DFT results

According to DFT-r2SCAN, TiCo6Al [P4/mmm] has a density of 7.73 g/cm³.

According to DFT-r2SCAN, Zr₄C₃ [C2/c] has a density of 6.33 g/cm³, an energy above competing phases of -6 meV/atom, a cohesive energy of 7.45 eV/atom and a states at Fermi level of 0.27 per eV per atom.